When rhombohedral Hg5MgSe6 (R32) is calculated with SevenNet-l3i5 (machine-learned potential), the unit cell volume (hexagonal axes) is 1075 Å³ and the number of formula units Z is 3.

We ran TM on Cu3Ag (I4/mmm) and found that its unit cell volume (8 atoms) is 101.6 Å³.

We ran GGA-PBEsol on Ca3Ag2Zn2P4 (P-3m1) and found that its unit cell volume (11 atoms) is 216.1 Å³ and its volume per atom is 19.64 Å³.

When monoclinic GeRu2Si (P2_1) is calculated with MACE-MPA-0 (machine-learned potential), the unit cell volume is 111.6 Å³, the number of formula units Z is 2 and the volume per atom is 13.95 Å³.

We ran HSE on orthorhombic Sc2SiZn3 (Fmmm) and found that its unit cell volume is 818.4 Å³ and its number of formula units Z is 8.

We ran SevenNet-l3i5 (machine-learned potential) on monoclinic Ag3In4Sb (Pm) and found that its unit cell volume (Z = 1) is 196.1 Å³.

We ran HSEsol on orthorhombic Au2Cs2Sn (Fdd2) and found that its unit cell volume (40 atoms) is 1450 Å³.

We ran PBE+rVV10L on Bi (Fm-3m) and found that its unit cell volume is 124.9 Å³ and its number of atoms in the cell is 4.

We ran PET-MAD-S 1.6 (machine-learned potential) on rhombohedral CHfNb (R3m) and found that its unit cell volume (hexagonal axes) is 136.2 Å³, its number of atoms in the cell is 9 and its volume per atom is 15.13 Å³.

When orthorhombic K2LiSb (Cmcm) is calculated with optPBE-vdW, the unit cell volume is 572.9 Å³, the number of formula units Z is 4 and the volume per atom is 35.80 Å³.

When tetragonal Au2GaInSe4 (I-42m) is calculated with DFT-LDA, the unit cell volume (16 atoms) is 400.0 Å³.

When cubic CrCuTa2 (Fm-3m) is calculated with r²SCAN, the unit cell volume (Z = 4) is 237.1 Å³.